- thallium(III) selenide (Tl₂Se₃) (space group P2₁/c, monoclinic): optB86b-vdW unit cell volume 592.6 Å³, number of atoms in the cell 20